Calculations on Cu2MgIn2S5 [C2221, No. 20] with r2SCAN+rVV10, harmonic yield a r2SCAN first phonon gap ω_top/ω_bottom (no gap = 1) of 1.14, a zero-point energy (ZPE) calculated with r2SCAN of 38.1 meV per atom and a r2SCAN phonon entropy S_ph(298 K) of 315 J/(mol K). With harmonic phonons (r2SCAN, with PBEsol's Born charges), we obtain for GdScS3 [Pnma, No. 62] a r2SCAN first phonon gap ω_top/ω_bottom (no gap = 1) of 1, a zero-point energy (ZPE) calculated with r2SCAN of 37.5 meV per atom, a r2SCAN phonon entropy S_ph(298 K) of 151.0 J/(mol K) and a C_V(298 K) from r2SCAN harmonic phonons of 114.0 J/(mol K). Calculations on Ce4ThO9 [I-4, No. 82] with r2SCAN+U yield an electronic DOS g(E_F) of 1.33 per eV per atom, a γ_bare of 43.7 mJ/(mol K²), a ρ of 7.29 g cm⁻³ and a D(E_F) with spin-orbit interaction of 1.33 per eV per atom. With PBEsol+DMFT, we obtain for the (100) face of HfCo2Ga5 [I4/mmm, No. 139] (5.9 Å film) a γ_el of 24.824 mJ/(mol K²). Calculations on amorphous Ta39Ti29B24Nb8 with r²SCAN (remark: a learned potential made the glass) yield a phonon entropy at 300 K of 3.43 k_B per atom and a zero-point energy (ZPE) of 46.1 meV per atom. With GGA-PBEsol, we obtain for HfSnSe [P4/nmm, No. 129] an entropy at 298.15 K of 115.92 J/(mol K). Calculations on Ta2NbW3 [Cmmm, No. 65] with PBEsol+DMFT yield a γ_el of 10.008 mJ/(mol K²). Calculations on a-SiO2–HfO2–La2O3 (43.7 mol% SiO2, 41.4 mol% HfO2, 14.9 mol% La2O3) with r2SCAN+rVV10 (remark: a learned potential made the glass) yield a phonon entropy at 300 K of 2.32 k_B per atom and a zero-point energy (ZPE) of 78.0 meV per atom. With r²SCAN, we obtain for MoNiPt6 [C2/m, No. 12] an E_above_hull of 14 meV per atom, a cohesive energy per atom of 5.75 eV per atom, an electronic DOS g(E_F) of 0.81 per eV per atom, a γ_bare of 15.20 mJ/(mol K²), a ρ of 18.62 g cm⁻³ and a formation energy E_f calculated with spin–orbit coupling (SOC) of -0.193 eV per atom. With PBEsol+DMFT, we obtain for ordered Mg0.5Cd0.5CoNiIn [P-4m2, No. 115] (at 8 GPa) a γ_el of 6.508 mJ/(mol K²). Calculations on Co7Rh [Imm2] with PBEsol+DMFT yield a γ_el of 104.40 mJ/(mol K²). With r²SCAN, we obtain for Y5Mg16Cu5 [Cmcm] an E_above_hull of 0.0 meV per atom, a cohesive energy per atom of 2.74 eV per atom, an electronic DOS g(E_F) of 0.49 per eV per atom, a γ_bare of 30.2 mJ/(mol K²) and a ρ of 3.36 g cm⁻³. Calculations on Nb2IrAl3 [P63/mmc, No. 194] with PBEsol+DMFT yield a γ_el of 8.184 mJ/(mol K²). With r²SCAN, we obtain for amorphous W60Si40 (remark: a learned potential made the glass) an electronic DOS g(E_F) of 0.49 per eV per atom and a bare Sommerfeld coefficient of 1.4 ×10⁻⁴ k_B/K per atom. Calculations on AlSbO4 [I41md, No. 109] with r²SCAN yield a 50 K vibrational entropy of 1.8 J/(mol K), a 100 K vibrational entropy of 12.6 J/(mol K), a 200 K vibrational entropy of 45.6 J/(mol K), a 298 K vibrational entropy of 80.4 J/(mol K), a 600 K vibrational entropy of 164.4 J/(mol K) and a 1000 K vibrational entropy of 235.2 J/(mol K). With GGA-PBEsol, we obtain for low cristobalite (SiO2) an entropy at 298.15 K of 47.61 J/(mol K). Experimentally, it has a standard entropy of 43.4 J/(mol K) (α-cristobalite, 298 K).